Simulation summary

beta-CaB4O7, (100) surface, CaO-terminated, with B beneath, from the bulk band edges by DFT-HSE06 -> CBM depth below vacuum -2.15 eV
Ca2MgBiN (P4/mmm) by HSE06+SOC -> thermoelectric power of the undoped crystal at 300 K with density-of-states scattering -68 uV/K, thermoelectric power of the undoped crystal at 600 K with density-of-states scattering -47 uV/K, thermoelectric power of the undoped crystal at 900 K with density-of-states scattering -30 uV/K
NbFeSb (F-43m), C on Sb's site by r²SCAN with HSE06 band edges (remark: further charges may be stable) -> no. of unpaired e⁻ (charge 0) 1, no. of unpaired e⁻ (charge -1) 0.00
La9Sb16Br3 (P63/m) by DFT-HSE06 -> calculated Eg 0.40 eV
ordered SrIn0.8Ga0.2 (P4/mmm) by DFT-r2SCAN -> colour parameter L* 80, CIE a* 9, colour coordinate b* -5, C*ab 10
ZnAs2 (P43212), missing As atom (v_As), Wyckoff site 8b, x = 0.0, y = 0.98, z = 0.87, growth conditions minimizing the defect formation energy by r²SCAN with HSE06 band edges -> defect formation energy at mid-gap 2.10 eV
orthorhombic TlF (Pbcm) by DFT-HSE06 -> calculated Eg 3.88 eV
BaCuIrO6 (C2) by DFT-r2SCAN -> Ir spin moment magnitude (with SOC) 0.52 μB
ordered CuGeAs1.5P0.5 (C2) by DFT-r2SCAN -> elastic constant C46 -4.7 GPa
Ta0.58Pb0.42O1.87 glass by r²SCAN+rVV10 (remark: a learned potential made the glass; this method failed its lab check; its conductivities tend to be low) -> Allen-Feldman thermal conductivity at 600 K 0.572 W/m·K
P41212 TeO2(101) on I41/amd ScVO4(110) by r²SCAN+rVV10 with HSE06 band edges -> band offset VBM(TeO2) − VBM(ScVO4) 1.32 eV, band offset CBM(TeO2) − CBM(ScVO4) 1.31 eV
CuPd2Br6 (C2/c) by r²SCAN+U+rVV10 -> calculated Eg 0.31 eV
Cu2Mn3O8 (C2/m) by DFT-r2SCAN -> mean local plus induced spin moment per Cu atom 0.90 μB
Se0.42Ge0.31Sb0.16As0.11 glass by r²SCAN+rVV10 (remark: a learned potential made the glass) -> harmonic specific heat at 500 K 0.294 J g⁻¹ K⁻¹, harmonic specific heat at 600 K 0.295 J g⁻¹ K⁻¹
SnSSe (75% Se) (Pnma), random-alloy phase by r²SCAN+rVV10 -> average Sn–S nearest-neighbor distance 2.65 Å, average Sn–Se nearest-neighbor distance 2.76 Å
Sr7Ir4O15 (P21) by r²SCAN shifted to the HSE06 gap -> calculated absorption onset relative to the band gap 0.09 eV, coefficient of direct absorption for 589 nm light 7.8 per μm, ideal solar cell efficiency for a 0.5 μm thick absorber with direct absorption only 30.2 %
MnAsO4 (Cmmm) by DFT-HSE06 -> max abs(m) in Mn atomic spheres 3.28 μB
MgPbCdZnTe4 (P2/m), fixed MgPbCdSnTe4 cell by DFT-r2SCAN -> softest optical mode frequency at q = 0 (negative if unstable) -94.11 cm^-1
C15 NbCo2, Ti dopant on a Co site (Ti_Co), 1 out of 16 by BEEF-vdW (remark: doubtful: the average over energy may be far from the value at the Fermi level itself, and can even change the other way) -> density of states within about 0.4 eV of the Fermi energy 1.541 states/eV per atom
La2LuAlO6 (R-3) by DD-r²SCANH -> calculated smallest valence-to-conduction band gap at the same k-point 7.121 eV
GaSb(110) contacted by PdSi by DFT-r2SCAN -> interfacial energy 0.43 J/m²
thiourea (CH4N2S) (Pnma) by HSE06+BSE -> binding energy Eb of the lowest-energy direct exciton 1.483 eV, first bright exciton energy EX 3.746 eV, RI at 589 nm (incl. excitons) 1.978
α-FeP4 (P21/c), electron self-trapping by DFT-r2SCAN (remark: no self-trapped carrier was found) -> polaron binding energy 0.00 eV
LaY2Al9 (C2/m), neutral missing Al atom (v_Al) (site 1 of 3), 36 atoms/cell by DFT-r2SCAN -> mean radial displacement of the defect's first coordination shell (positive outward) -0.097 Å, maximum atomic displacement in the host lattice 0.109 Å
K3YIr2O9 (P63/mmc) by DFT-r2SCAN -> energy above the convex hull 0.0 meV per atom, cohesive energy per atom 4.80 eV per atom, ρ 5.54 g/cm^3, heat of formation with spin-orbit effects included -1.714 eV per atom
Tl3MnCr2S6 (C2/m) by DFT-r2SCAN -> DOS(EF) 0.26 per eV per atom
BaSr7Cu3Co5O24 (Cm) by r²SCAN+U -> formation energy -1.76 eV per atom
Y2Ge (P-62m) by DFT-PBEsol -> formation energy -0.70 eV per atom
CaB5O7F3 (Cmc21), holes by HSE06+SOC -> thermopower at 600 K for a doping level of 1e+18 cm⁻³ 764 uV/K, thermopower at 600 K for a doping level of 1e+19 cm⁻³ 566 uV/K, thermopower at 600 K for a doping level of 1e+20 cm⁻³ 368 uV/K, thermopower at 600 K for a doping level of 1e+21 cm⁻³ 179 uV/K
MgNa2SnTe4 (I-4) by DFT-PBEsol -> formation energy -0.57 eV per atom
Zr2AgAl (I4/mmm) by DFT-r2SCAN -> avg. Bader charge (Zr) 0.99 e, avg. Bader charge (Ag) -1.30 e, avg. Bader charge (Al) -0.68 e
Ga7AlP8 (F-43m), P vacancy, site 16e at 0.88 0.88 0.88 by r²SCAN with HSE06 band edges (remark: further charges may be stable) -> no. of unpaired e⁻ (charge +3) 0.00, no. of unpaired e⁻ (charge +1) 0.00, no. of unpaired e⁻ (charge 0) 1, no. of unpaired e⁻ (charge -1) 0.00, no. of unpaired e⁻ (charge -3) 0.00